First-principles data

Nb5Mo (Cmmm) by PET-OMat-S (machine-learned potential) -> unit cell volume (12 atoms) 213.9 Å³, volume per atom 17.82 Å³
PbFCl (F-43m, no. 216) by PBE+U -> unit cell volume 288.1 Å³, number of atoms in the cell 12
Be2SiO4 (Pnma, no. 62) by r2SCAN -> unit cell volume (Z = 4) 243.6 Å³
InSn4 (P6/mmm, no. 191) by PBEsol -> unit cell volume 133.1 Å³, number of atoms in the cell 5
Pd7Au2 (P-31m, no. 162) by LDA -> unit cell volume 132.1 Å³, number of formula units Z 1, volume per atom 14.68 Å³
KAg2PS4 (I-42m, no. 121) by rVV10 -> unit cell volume (16 atoms) 368.2 Å³, volume per atom 23.01 Å³
Sr2IrGe (R3m, no. 160) by OFR2 -> unit cell volume (hexagonal axes) 385.0 Å³, number of atoms in the cell 12
Ga3Al2As3P2 (Cm, no. 8) by r2SCAN -> unit cell volume 435.9 Å³, number of formula units Z 2
CdCN2 (R-3m, no. 166) by HSE06 -> unit cell volume (hexagonal axes) 160.0 Å³, number of formula units Z 3
antifluorite K2ReBr6 (Fm-3m) by r2SCAN -> unit cell volume (Z = 4) 1140 Å³, volume per atom 31.68 Å³
HfZrO4 (I4_1/a, no. 88) by PET-MAD-S 1.6 (machine-learned potential) -> unit cell volume 269.0 Å³, number of atoms in the cell 24
HfZr2VN4 (C2/m, no. 12) by PET-OMat-S (machine-learned potential) -> unit cell volume (16 atoms) 181.0 Å³, volume per atom 11.32 Å³
WSeTe (P6_3mc, no. 186) by r2SCAN+D3(BJ) -> unit cell volume 137.0 Å³, number of formula units Z 2, volume per atom 22.83 Å³
PbPd3O6 (Cmmm) by r2SCAN -> unit cell volume 245.4 Å³, number of atoms in the cell 20
MnPtNi4 (Cmmm) by PBEsol -> unit cell volume (12 atoms) 138.8 Å³
ZnAg3 (P6_3/mmc, no. 194) by PET-OMAD-S (machine-learned potential) -> unit cell volume (8 atoms) 127.1 Å³